DFT results

Task: estimate the r²SCAN result for intermetallic PdCuSn [P63/mmc].
Answer: E_f -0.18 eV atom⁻¹

Q: What does r2SCAN+rVV10 give for the barium calcium phosphide BaCaP6 [Cm]?
A: The E_f is -0.75 eV atom⁻¹.

Task: estimate the r2SCAN+rVV10 result for the potassium zinc hydride K2ZnH4 [F-43m].
Answer: E_f -0.18 eV atom⁻¹

Task: estimate the r2SCAN+rVV10 result for Gd2GeI2 [P-3m1].
Answer: E_f -1.39 eV atom⁻¹

Q: What does r2SCAN+rVV10 give for the lithium magnesium indium chloride Li6Mg5In4Cl20 [I4/mmm]?
A: The E_f is -1.89 eV atom⁻¹.

Task: estimate the r2SCAN+U result for the cobalt manganese oxide CoMnO2 [P3m1].
Answer: E_f -1.59 eV atom⁻¹

Q: What does PBE+D3(BJ) give for Bi4Sb2Te9 [C2/m]?
A: The E_f is -0.19 eV atom⁻¹.

Q: What does r²SCAN give for intermetallic LiZr2RhIn2 [P4/mmm]?
A: The E_f is -0.50 eV atom⁻¹.

Task: estimate the PBE+D3(BJ) result for Ga4N3P [P-6m2].
Answer: E_f 0.33 eV atom⁻¹

Task: estimate the r²SCAN result for the titanium palladium aluminum silicide Ti3Pd3AlSi2 [P-62m].
Answer: E_f -0.79 eV atom⁻¹

Q: What does r²SCAN give for the potassium magnesium antimonide KMgSb [P4/nmm]?
A: The E_f is -0.75 eV atom⁻¹.

Q: What does r²SCAN give for MnNa4OF4 [R3m]?
A: The E_f is -2.72 eV atom⁻¹.

Q: What does GGA-PBE give for C15 Pt2La [Fd-3m]?
A: The E_f is -1.07 eV atom⁻¹.

Task: estimate the r²SCAN result for intermetallic ScHfIr6 [P4/mmm].
Answer: E_f -0.74 eV atom⁻¹

Q: What does r²SCAN give for CoNi3 [Pnma]?
A: The E_f is 0.02 eV atom⁻¹.

Q: What does r2SCAN+rVV10 give for AuSbTe [P3m1]?
A: The E_f is -0.08 eV atom⁻¹.

In the lab, PdCl2 (phase not stated) shows a formation enthalpy of -39 kcal/mol.
Q: What does optB86b-vdW give for the palladium chloride PdCl2 [C2/m]?
A: The E_f is -0.60 eV atom⁻¹.

Q: What does r²SCAN give for BaBr2O3 [Cmc21]?
A: The E_f is -1.12 eV atom⁻¹.

Q: What does GGA-PBE give for LuAlO3 [R3c]?
A: The E_f is -3.21 eV atom⁻¹.

Task: estimate the r²SCAN result for the titanium thallium nitride Ti3TlN [Pm-3m].
Answer: E_f -0.86 eV atom⁻¹

Q: What does HSE give for YLiTeSe [C2/m]?
A: The E_f is -1.70 eV atom⁻¹.

Task: estimate the GGA-PBE result for FeCa2BaTe4I [I4/mcm].
Answer: E_f -1.11 eV atom⁻¹

Q: What does rev-vdW-DF2 give for intermetallic YPtBi [F-43m]?
A: The E_f is -1.04 eV atom⁻¹.

Q: What does r²SCAN give for SrCAs2 [R-3m]?
A: The E_f is 0.04 eV atom⁻¹.

Measurements on Mn3O4 (I41/amd) find a formation enthalpy of -1387.8 kJ/mol, or -2.0548 eV/atom (298 K).
Task: estimate the r2SCAN+U result for the manganese oxide Mn3O4 [I41/amd].
Answer: E_f -2.06 eV atom⁻¹

As measured, MnI2 (P-3m1) has a formation enthalpy of -238.9 kJ/mol (298 K).
Task: estimate the r2SCAN+U+rVV10 result for the manganese iodide MnI2 [Pbcn].
Answer: E_f -0.79 eV atom⁻¹

Q: What does SevenNet-l3i5 (machine-learned potential) give for intermetallic NiCoCu4Al6 [P2/m]?
A: The E_f is -0.29 eV atom⁻¹.

Task: estimate the HSE result for cubic double perovskite WZnBa2O6.
Answer: E_f -2.50 eV atom⁻¹

Task: estimate the HSE result for CaGaSiN3 [Cc].
Answer: E_f -1.06 eV atom⁻¹

Task: estimate the r²SCAN result for the zirconium nitride ZrN2 [I4/mcm].
Answer: E_f -0.95 eV atom⁻¹

Task: estimate the GGA-PBE result for cristobalite-type BAsO4 [I-4].
Answer: E_f -1.67 eV atom⁻¹

In experiments on ZrC (Fm-3m), the formation enthalpy is -44.1 kcal/mol (298 K).
Q: What does r²SCAN give for rock-salt ZrC [Fm-3m]?
A: The E_f is -1.00 eV atom⁻¹.